Computed values

fluorite-type lead fluoride; DFT-PBE; unit cell volume 211.7 Å³; number of formula units Z 4
Tc3Co [P63/mmc]; OFR2; unit cell volume 103.9 Å³; number of formula units Z 2
VPd3 [Pm-3m]; DFT-r2SCAN; unit cell volume 58.36 Å³; number of atoms in the cell 4
H₃OCoCl₃ [R3c]; DFT-r2SCAN; unit cell volume (hexagonal axes) 668.6 Å³; number of formula units Z 6
Sr2PdPtH8 [C2/m]; optB88-vdW; unit cell volume 297.7 Å³; number of atoms in the cell 24
Ga₂Ru₃W [P4/mmm]; PET-MAD-S 1.6 (machine-learned potential); unit cell volume (Z = 1) 83.67 Å³
GaWSrO₅ [C2/c]; DFT-PBEsol; unit cell volume (32 atoms) 426.2 Å³
Sn₂TaTi₃ [P3̄m1]; DFT-PBEsol; unit cell volume 106.1 Å³; number of formula units Z 1
AgNCO [Cm]; rVV10; unit cell volume (32 atoms) 471.7 Å³
LuTeH [P6̄m2]; DFT (LDA); unit cell volume (3 atoms) 50.84 Å³; volume per atom 16.95 Å³
NiAs-type BaO [P63/mmc]; DFT-r2SCAN; unit cell volume (Z = 2) 82.16 Å³
niobium diarsenide [Pa3̄]; BLYP; unit cell volume (Z = 4) 276.2 Å³; volume per atom 23.02 Å³
beryllium molybdate [I4̄]; DFT-r2SCAN; unit cell volume 229.2 Å³; number of formula units Z 2
TiWO₄ [Pnc2]; DFT-PBEsol; unit cell volume (Z = 2) 128.3 Å³; volume per atom 10.69 Å³
ZrSiO4 [Cmmm]; DFT-PBE; unit cell volume 126.6 Å³; number of formula units Z 2; volume per atom 10.55 Å³
Ga₄Se₃Te₃ [Cm]; PET-OMAD-S (machine-learned potential); unit cell volume 552.6 Å³; number of formula units Z 2